Hf₂AlN (C2/m, No. 12) was studied in r²SCAN+SOC, where its unit cell volume equals 125.3 Å³, its number of atoms in the cell equals 8 and its volume per atom equals 15.66 Å³.
Al2Te3 (I41md) was studied in HSE, where its volume of the conventional unit cell equals 716.4 Å³, its number of atoms in the cell equals 20 and its volume per atom equals 35.82 Å³.